With rev-vdW-DF2, we obtain for ZrTi2Se6 (space group P-31m) a conventional cell volume of 204.0 Å³, a number of formula units Z of 1 and a volume per atom of 22.67 Å³.
With mBEEF, we obtain for CsCaP (space group P4/nmm, No. 129) a conventional cell volume of 215.5 Å³ and a number of atoms in the cell of 6.
Calculations on Bi7Ga16NbS32 (space group I4, No. 79) with r²SCANh yield a conventional cell volume of 2760 Å³ and a number of atoms in the cell of 112.
Calculations on aluminum (space group Fm-3m, No. 225) with rSCAN yield a conventional cell volume of 64.04 Å³ and a number of atoms in the cell of 4.
Calculations on spinel sodium molybdate with r2SCAN meta-GGA yield a conventional cell volume (Z = 8) of 745.4 Å³.
Calculations on potassium bismuth tungstate (space group C2, No. 5) with r2SCAN meta-GGA yield a conventional cell volume (24 atoms) of 336.0 Å³.
Calculations on WMoS3Te (space group P3m1, No. 156) with r²SCAN+D3(BJ) yield a conventional cell volume of 117.2 Å³ and a number of formula units Z of 1.
With HSE06 hybrid DFT, we obtain for Au2CdSiSeTe3 (space group Cm, No. 8) a conventional cell volume of 470.5 Å³ and a number of atoms in the cell of 16.
With r2SCAN meta-GGA, we obtain for GaCr(BO3)2 (space group R-3) a conventional cell volume (hexagonal axes, 30 atoms) of 258.9 Å³.
With r2SCAN meta-GGA, we obtain for Na2Ba(O2)2 (space group C2/m) a conventional cell volume of 205.7 Å³ and a number of formula units Z of 2.
With PBE+U, we obtain for Sr2WCrO6 (space group Fmmm, No. 69) a conventional cell volume (Z = 4) of 512.0 Å³.
With DFT (PBEsol), we obtain for ZnIn2SnAs4 (space group I-42m, No. 121) a conventional cell volume (Z = 2) of 426.4 Å³.